Task: estimate the DFT (r2SCAN) result for monoclinic UBa2Li2S5 (C2/m).
Answer: S 3p-band center vs. VBM (occupied states) -2.76 eV